DFT results

Calculations on monoclinic YMoN3 (C2/c, no. 15) with r2SCAN meta-GGA yield a unit-cell volume (Z = 8) of 595.2 Å³.
With r2SCAN+rVV10, we obtain for orthorhombic LaAu2 (Imma, no. 74) a conventional cell volume (12 atoms) of 282.5 Å³.
Calculations on ThSi2-type YSi2 (I41/amd) with HSE06 hybrid DFT yield a volume of the unit cell of 229.2 Å³ and a number of atoms in the cell of 12.
Calculations on trigonal ScSiTe3 (P-31m, no. 162) with r2SCAN+rVV10 yield a cell volume V of 307.0 Å³, a number of formula units Z of 2 and a volume per atom of 30.70 Å³.
With r2SCAN meta-GGA, we obtain for orthorhombic SrV2O6 (strontium metavanadate) (Pnma, no. 62) a unit-cell volume of 449.3 Å³, a number of atoms in the cell of 36 and a volume per atom of 12.48 Å³.
With SevenNet-0 (machine-learned potential), we obtain for trigonal RbLiPdF6 (P312, no. 149) a conventional cell volume of 151.8 Å³, a number of atoms in the cell of 9 and a volume per atom of 16.86 Å³.
Calculations on orthorhombic HfMnB4 (Cmmm, no. 65) with r2SCAN meta-GGA yield a cell volume (Z = 4) of 210.2 Å³.
With DFT-LDA, we obtain for hexagonal boron nitride a volume of the unit cell (Z = 2) of 34.81 Å³.
Calculations on monoclinic SrCaAl4Si4 (P2/m, no. 10) with DFT (PBE) yield a unit cell volume of 219.8 Å³ and a number of formula units Z of 1.
With WC, we obtain for hexagonal TaAl5 (P6_322, no. 182) a cell volume V of 192.8 Å³, a number of formula units Z of 2 and a volume per atom of 16.07 Å³.
With revTPSS, we obtain for L12 ErPt3 a volume of the unit cell of 65.88 Å³ and a number of formula units Z of 1.
Calculations on orthorhombic BaCa2Ti3O9 (Cmmm, no. 65) with SevenNet-0 (machine-learned potential) yield a unit-cell volume of 366.4 Å³ and a number of atoms in the cell of 30.